[PBEsol] Zn2Au2Pd [R-3m]: wavenumber of the lowest-lying optical phonon at the Brillouin zone centre (negative if imaginary) = 96.83 cm⁻¹
[HSE06+SOC] ordered ZnSe0.25S0.75 [R3m], holes in the valence band: Seebeck coefficient at 900 K and a carrier concentration of 1e+18 cm⁻³ = 592 μV K⁻¹, Seebeck coefficient at 900 K and a carrier concentration of 1e+19 cm⁻³ = 395 μV K⁻¹, Seebeck coefficient at 900 K and a carrier concentration of 1e+20 cm⁻³ = 211 μV K⁻¹, Seebeck coefficient at 900 K and a carrier concentration of 1e+21 cm⁻³ = 85 μV K⁻¹
[r²SCAN+U] Cs2CrN5O15 [P3221]: closest N–O contact distance = 1.20 Å, closest Cr–O contact distance = 1.97 Å, closest Cs–O contact distance = 3.08 Å
[PET-OMAD-S (machine-learned potential)] HgGeS [Pmn21]: wavenumber of the lowest-lying optical phonon at the Brillouin zone centre (negative if imaginary) = 25.82 cm⁻¹
[r2SCAN] AlGa4Ag3La2 [P-4m2]: principal EFG component Vzz at the La site = 6.28 ×10²¹ V/m², electric field gradient asymmetry η at the lanthanum nucleus = 0.36, absolute value of eQV_zz/h at the lanthanum nucleus = 31.3 MHz, highest nuclear quadrupole resonance frequency of lanthanum = 6.61 MHz, principal EFG component Vzz at the Al site = -1.48 ×10²¹ V/m², electric field gradient asymmetry η at the aluminum nucleus = 0.00
[r²SCAN+D4] Bi2Ge4Te5Se2 [Cm]: calculated energy gap = 0.72 eV
[HSE06] ScAlN2 [Pmc21], O on N's site, site 2b at 0.5 0.36 0.1: E(1+/0) - E_VBM = 3.66 eV, E_CBM - E(1+/0) = 0.57 eV, E(0/1-) - E_VBM = 4.05 eV, E_CBM - E(0/1-) = 0.18 eV
[r2SCAN] AuCu3Ca2Ge4 [P-4m2]: closest Cu–Ge contact distance = 2.37 Å, closest Au–Ge contact distance = 2.55 Å, closest Ca–Ge contact distance = 3.16 Å